DFT results

With PBEsol with spin–orbit coupling, we obtain for MgIr2 (space group P6_3/mmc, no. 194) an energy below which phonons contribute half of the electrical resistivity at 77 K of 12 meV. With PBEsol with spin–orbit coupling, we obtain for D022 HfGa3 (space group I4/mmm) an energy below which phonons contribute half of the electrical resistivity at 77 K of 13 meV.